Computed values

Q: What does DFT (LDA) give for otavite (CdCO3) (R-3c)?
A: The unit cell volume (hexagonal axes) is 334.1 Å³ and the number of formula units Z is 6.

Q: What does HISS give for Mg3VO4 (P2/c)?
A: The unit-cell volume (Z = 2) is 150.4 Å³.

Task: estimate the DFT-PBEsol result for K3AuO (Pm-3m).
Answer: unit cell volume 141.0 Å³, number of atoms in the cell 5 and volume per atom 28.20 Å³

Task: estimate the DFT-r2SCAN result for La₃ThNb₈Al₁₆ intermetallic (P4/mmm).
Answer: unit cell volume 542.1 Å³ and number of formula units Z 1

Q: What does DFT-r2SCAN give for SrCoPH (P4/nmm)?
A: The conventional cell volume (8 atoms) is 127.0 Å³.

Q: What does DFT-r2SCAN give for BaPrAlO₄ (barium praseodymium aluminum oxide) (I4mm) (remark: doubtful: the cell isn't fully relaxed)?
A: The unit cell volume is 186.2 Å³, the number of formula units Z is 2 and the volume per atom is 13.30 Å³.

Task: estimate the DFT-r2SCAN result for Li₁₀Sr₅Ge₄SiO₂₀ (P1).
Answer: cell volume 470.4 Å³, number of formula units Z 1 and volume per atom 11.76 Å³

Q: What does DFT-r2SCAN give for La2IrSn3 (Cm)?
A: The volume of the unit cell is 318.4 Å³ and the number of formula units Z is 2.

Q: What does PBE+U give for KTl₂MnF₆ (potassium thallium manganese fluoride) (P-1)?
A: The cell volume (Z = 1) is 186.8 Å³.

Q: What does r2SCAN+rVV10 give for YOBr (P4/nmm)?
A: The cell volume (6 atoms) is 120.7 Å³.

Task: estimate the DFT-PBEsol result for AuInS3 (C2/c).
Answer: unit cell volume 429.3 Å³ and number of atoms in the cell 20

Task: estimate the DFT-r2SCAN result for Ba₈(O₂)₉ (Fmmm).
Answer: unit-cell volume (104 atoms) 1691 Å³

Q: What does r2SCAN+rVV10 give for KH₄Cl₅ (I4₁md)?
A: The cell volume is 946.0 Å³ and the number of atoms in the cell is 40.

Task: estimate the r2SCAN-L result for TaCuSn intermetallic (P6₃/mmc).
Answer: volume of the conventional unit cell 102.3 Å³, number of atoms in the cell 6 and volume per atom 17.05 Å³

Task: estimate the SCAN result for rock-salt AgCl (Fm-3m).
Answer: unit cell volume (8 atoms) 168.6 Å³

Q: What does DFT-PBEsol give for VRhPd₆ intermetallic (P4/mmm)?
A: The volume of the conventional unit cell (Z = 1) is 113.8 Å³.

Task: estimate the DFT-r2SCAN result for Sc₃Cu₄Si₄ (scandium copper silicide) (Immm).
Answer: conventional cell volume 327.6 Å³ and number of formula units Z 2

Q: What does DFT-r2SCAN give for Cs₃HSe₂O₈ (C2/c)?
A: The unit cell volume (Z = 4) is 1107 Å³ and the volume per atom is 19.76 Å³.

Q: What does DFT-PBEsol give for ZrTiO4 (Pc)?
A: The cell volume V (12 atoms) is 129.9 Å³ and the volume per atom is 10.83 Å³.

Q: What does DFT-r2SCAN give for TiSiNbGe₃ (C2)?
A: The cell volume V is 186.9 Å³ and the number of formula units Z is 2.

Task: estimate the EAM (force field) result for W₄Ni₃ intermetallic (P6/mmm).
Answer: unit cell volume (7 atoms) 99.67 Å³

Task: estimate the r2SCAN+rVV10 result for Eu₂IF₃ (P6₃/mmc).
Answer: unit cell volume 232.3 Å³ and number of formula units Z 2

Task: estimate the DFT-HSE06 result for InO (indium oxide) (P4₁2₁2).
Answer: unit-cell volume 352.7 Å³ and number of atoms in the cell 16

Task: estimate the DFT-r2SCAN result for Li₄CuAl₃O₈ (lithium copper aluminum oxide) (R-3m).
Answer: unit cell volume (hexagonal axes) 390.7 Å³ and number of formula units Z 3